DFT results

Q: What does r2SCAN+rVV10 give for CuNbCO₅ in #12?
A: The conventional cell volume (64 atoms) is 825.6 Å³.